Calculated properties

| compound | symmetry | method | remark | net magnetic moment [μB/formula unit] |
|---|---|---|---|---|
| Hf2Ti2Nb2Mo3 | I4/mmm | PBE | - | 0.00 |
| CsDySb2Se5 | Pnma | r²SCAN+rVV10 | 4f moments left out | 0.00 |
| Ba2NiWO6 (barium nickel tungsten oxide) | Fm-3m | HSEsol | in its own antiferromagnetic order | 0.00 |
| BaRu2O8 (barium ruthenium oxide) | C2/m | LDA | - | 1.71 |
| Mg3Cu2O5 (magnesium copper oxide) | R-3m | PBEsol | another spin order may be lower | 2.0 |
| BiAl(BO3)2 | C2 | r²SCAN+rVV10 | - | 0.00 |
| K3Fe2O8 (potassium iron oxide) | R-3m | r2SCAN | - | 3.00 |
| intermetallic FeAg2 | Pnma | PBEsol | another spin order may be lower | 2.71 |
| CuTiS2 (copper titanium sulfide) | R3m | r2SCAN | the magnetic order is undecided | 0.22 |
| A15 V3Co | - | PBEsol | - | 0.00 |
| Cr2Fe | Fmmm | r2SCAN | doubtful: the cells may be in different spin or electronic states, so their differences needn't come from the stated change; other calculations of this phase find no net moment | 2.13 |
| intermetallic FePd2Ni6 | C2/m | HISS | - | 9.30 |